Simulation summary

According to DFT (r2SCAN), CsGaH4 (P42/nmc, No. 137) has a hole mass (in the ab plane) of 2.0 m_e and a hole mass (along c) of 18 m_e. At the r²SCAN+rVV10 level, In4(P2S6)3 (P21/c, No. 14) shows a hole mass (along b) of 0.79 m_e, a hole mass (at 5° from c) of 0.90 m_e and a hole mass (at 5° from the normal to the bc plane) of 11 m_e. At the DFT (r2SCAN) level, Ca2GaNbO6 (C2/m) shows a hole mass (along b) of 1.3 m_e, a hole mass (along c) of 1.4 m_e and a hole mass (normal to the bc plane) of 15 m_e. According to DFT (r2SCAN), CaCuGe2O6 (C2/c, No. 15) has a hole mass (at 10° from a) of 3.1 m_e, a hole mass (at 10° from the normal to the ab plane) of 11 m_e and a hole mass (along b) of 16 m_e.